Simulation summary

1. Hf2SnS6 (space group C2/m), two-dimensional (2D) nanosheet, 1 layer: PBE+D3(BJ) cleavage energy Ecl 0.35 J/m^2
2. r-BN, two-dimensional (2D) nanosheet, 1 layer: DFT-LDA cleavage energy Ecl 0.16 J/m^2
3. MoSSe (space group P3m1), sheet, 1 layer: PBE+D3(BJ) cleavage energy Ecl 0.55 J/m^2
4. MoW3S8 (space group R3m), two-dimensional (2D) nanosheet, 1 layer: SevenNet-0+D3(BJ) (machine-learned potential) cleavage energy Ecl 0.54 J/m^2
5. Bi2InSbS2Te4 (space group Pm), two-dimensional (2D) nanosheet, 1 layer: SevenNet-0+D3(BJ) (machine-learned potential) cleavage energy Ecl 0.41 J/m^2
6. SnF4 (space group I4/mmm), two-dimensional (2D) nanosheet, 4 layers: MACE-MPA-0+D3(BJ) (machine-learned potential) cleavage energy Ecl 0.19 J/m^2
7. PbZnSe2 (space group R3m), two-dimensional (2D) nanosheet, 1 layer: PET-MAD-S 1.6+D3(BJ) (machine-learned potential) cleavage energy Ecl 0.28 J/m^2
8. InGaSeTe (space group R3m), two-dimensional (2D) nanosheet, 1 layer: PET-OMAD-S+D3(BJ) (machine-learned potential) cleavage energy Ecl 0.52 J/m^2